First-principles data

compound & symmetry & method & result \\
\hline
SbNbO4 & Cmc21 & PET-MAD-S 1.6+D3(BJ) (machine-learned potential) & unit cell volume 328.3 Å³; number of formula units Z 4 \\
tetragonal Ni3Co2Fe2 & I4mm & PET-OMat-S (machine-learned potential) & unit cell volume 154.2 Å³; number of formula units Z 2 \\
ZnAlCr4S8 & F-43m & DFT (r2SCAN) & cell volume (56 atoms) 1004 Å³; volume per atom 17.92 Å³ \\
rhombohedral YLi2RbCl6 & R-3 & DFT (r2SCAN) & cell volume (hexagonal axes) 872.5 Å³; number of formula units Z 3 \\
tetragonal SnTiBa2O6 & P4/mmm & DFT (LDA) & volume of the unit cell 130.0 Å³; number of formula units Z 1; volume per atom 13.00 Å³ \\
BeGa2SiN4 & Pc & DFT (r2SCAN) & volume of the conventional unit cell 156.0 Å³; number of formula units Z 2 \\
cubic RhZrAs & F-43m & DFT (PBEsol) & conventional cell volume (Z = 4) 219.8 Å³ \\
orthorhombic Ta2ZrC3 & Immm & DFT (r2SCAN) & unit-cell volume 140.0 Å³; number of formula units Z 2 \\
cubic SnPbNb6 & Pm-3 & DFT (r2SCAN) & cell volume 151.2 Å³; number of formula units Z 1 \\
Cd5S2Te3 & I-4m2 & SCAN+rVV10 & cell volume (20 atoms) 606.0 Å³; volume per atom 30.30 Å³ \\
WTe2 & R3m & rev-vdW-DF2 & unit cell volume (hexagonal axes, 9 atoms) 232.5 Å³ \\
orthorhombic TiZrSe4 & Pmmn & DFT (PBE) & unit cell volume 344.1 Å³; number of formula units Z 2 \\
rhombohedral Hg3Be2SSe4 & R3m & MACE-MPA-0 (machine-learned potential) & unit-cell volume (hexagonal axes) 725.5 Å³; number of formula units Z 3 \\
trigonal Sn4Ni3Pt2 & P3m1 & DFT (LDA) & unit-cell volume 151.5 Å³; number of formula units Z 1; volume per atom 16.83 Å³ \\
hexagonal CuCeGe & P63/mmc & DFT (r2SCAN) & cell volume 127.0 Å³; number of formula units Z 2; volume per atom 21.17 Å³ \\
cubic MnYBaH6 & F-43m & HSEsol & conventional cell volume (Z = 4) 385.6 Å³ \\
cubic InNiLi2 & F-43m & PET-OMat-S (machine-learned potential) & unit cell volume (16 atoms) 237.0 Å³; volume per atom 14.81 Å³ \\
tetragonal MoGeSi & P4/nmm & DFT (r2SCAN) & unit cell volume (6 atoms) 90.00 Å³ \\
hexagonal ZnCuRhY3Mg3 & P-62m & DFT (r2SCAN) & unit cell volume (Z = 2) 387.3 Å³; volume per atom 21.52 Å³ \\
Mg4Te5O3 & R3 & DFT (r2SCAN) & unit-cell volume (hexagonal axes, Z = 3) 736.4 Å³ \\
rhombohedral NiCo7Nb3Ti & R3m & PET-OMat-S (machine-learned potential) & volume of the unit cell (hexagonal axes, Z = 3) 453.2 Å³ \\
tetragonal NiCoGeSi & P4mm & DFT (LDA) & cell volume V (Z = 1) 46.29 Å³ \\
monoclinic ordered InSbSe1.5Te1.5 & P2/m & rVV10 & unit cell volume 302.2 Å³; number of atoms in the cell 10; volume per atom 30.22 Å³ \\
cubic AgGe63 & P-43m & DFT (r2SCAN) & cell volume 1468 Å³; number of formula units Z 1 \\
eta-carbide-type Ni2Ti4O & - & DFT (r2SCAN) & cell volume V 1437 Å³; number of atoms in the cell 112 \\
Li2SiF6 & P-31m & SCAN & cell volume 79.88 Å³; number of formula units Z 1 \\
FeTe4 & C2/m & r2SCAN+rVV10 & volume of the conventional unit cell 280.8 Å³; number of formula units Z 2 \\
tetragonal IrTa5Si2 & I4/mcm & DFT (r2SCAN) & unit-cell volume 519.4 Å³; number of atoms in the cell 32 \\
rhombohedral Ru4TiSc3 & R-3m & DFT (r2SCAN) & cell volume V (hexagonal axes, Z = 3) 378.0 Å³ \\
tetragonal ZnTa & P4/mmm & OFR2 & cell volume V 31.11 Å³; number of atoms in the cell 2; volume per atom 15.55 Å³ \\
orthorhombic AlY3N4 & Cmc21 & DFT (r2SCAN) & cell volume V (160 atoms) 2181 Å³ \\
tetragonal ordered Zr0.5Ti0.5GeO4 & I-4 & hybrid DFT (HSE06) & unit cell volume 237.0 Å³; number of atoms in the cell 24 \\